crystal; symmetry; theory; mean separation ⟨d⟩ between magnesium and its 4 closest neighbors [angstrom]
mercury magnesium cadmium telluride (HgMg2CdTe4); Cm, No. 8; PBEsol; 2.789